Computed values

[r2SCAN meta-GGA] Mo3Ni [Pm-3n]: net magnetic moment = 0.00 μB/formula unit
[r2SCAN meta-GGA] La47Ni15ZnC [Cm] (remark: the magnetic order is undecided): net magnetic moment = 3.75 μB/formula unit
[r²SCAN+rVV10] Ca2Si2I [P63/mmc]: net magnetic moment = 0.00 μB/formula unit
[r²SCAN+rVV10] CsBiS₂O₈ [P3̄]: net magnetic moment = 0.00 μB/formula unit
[r²SCAN+U] Pu₃U₂O₁₀ [C2/m]: net magnetic moment = 16.00 μB/formula unit
[r2SCAN meta-GGA] Mn₂La₂Si₂N [C2/m]: net magnetic moment = 0.00 μB/formula unit
[r2SCAN meta-GGA] VNiBi [P63/mmc] (remark: not the ground state): net magnetic moment = 2.94 μB/formula unit
[r²SCAN+rVV10] BeZn₂MgTe₄ [I4̄2m]: net magnetic moment = 0.00 μB/formula unit
[r2SCAN meta-GGA] Mn13Pd7Ga [Imm2]: net magnetic moment = 4.0 μB/formula unit
[r²SCAN+U] hexagonal Ce₂O₃: net magnetic moment = 0.00 μB/formula unit
[r²SCAN+rVV10] HgMo3Te2Se4 [P-6m2]: net magnetic moment = 0.00 μB/formula unit
[r2SCAN meta-GGA] BiGeAsO₆ [P312]: net magnetic moment = 0.00 μB/formula unit
[r2SCAN meta-GGA] PdNi₄Ir₄ [I4/mmm] (remark: another spin order may be lower): net magnetic moment = 5.07 μB/formula unit
[r²SCAN+rVV10] Be₂CaAs₂ [I4/mmm]: net magnetic moment = 0.00 μB/formula unit
[r2SCAN meta-GGA] NiMnP [Pnma]: net magnetic moment = 0.00 μB/formula unit
[HSE06 hybrid DFT] Ga₂CuPSe₂ [I4̄m2]: net magnetic moment = 0.00 μB/formula unit
[r2SCAN meta-GGA] AlAu₃Pd₄ [C2/m]: net magnetic moment = 0.00 μB/formula unit
[r2SCAN meta-GGA] ScNiPt2 [P4/mmm]: net magnetic moment = 0.63 μB/formula unit
[r²SCAN+U] Li₂CoO₄ [P3̄m1]: net magnetic moment = 1.00 μB/formula unit
[r²SCAN+rVV10] In₄IrRh₃ [Im3̄m]: net magnetic moment = 0.00 μB/formula unit
[rev-vdW-DF2] Bi₂Se₂S [R3̄m]: net magnetic moment = 0.00 μB/formula unit
[PW91] NiAs-type FeTe (remark: other calculations of this phase find no net moment): net magnetic moment = 2.12 μB/formula unit
[DFT (PBEsol)] FeO [P42/mmc] (remark: not the ground state): net magnetic moment = 2.04 μB/formula unit
[r2SCAN meta-GGA] Zr3TlC2 [P63/mmc]: net magnetic moment = 0.00 μB/formula unit
[r2SCAN meta-GGA] KVTeO6 [P-31c]: net magnetic moment = 0.00 μB/formula unit
[r2SCAN meta-GGA] WZr₁₅N₁₆ [Cmmm]: net magnetic moment = 0.00 μB/formula unit
[r2SCAN meta-GGA] CdNa₂Se₂ [Pbcn]: net magnetic moment = 0.00 μB/formula unit
[DFT (PBE)] Ni3VCrSb4 [P63/mmc]: net magnetic moment = 0.00 μB/formula unit
[r2SCAN meta-GGA] Sc32AuSb31 [Im-3m] (remark: the magnetic order is undecided): net magnetic moment = 6.78 μB/formula unit
[r2SCAN meta-GGA] rhombohedral BiI₃: net magnetic moment = 0.00 μB/formula unit
[r²SCAN+rVV10] RhSiSe₃Cl [Cmc2₁]: net magnetic moment = 0.00 μB/formula unit
[r2SCAN meta-GGA] PdGe [Pm-3m]: net magnetic moment = 0.00 μB/formula unit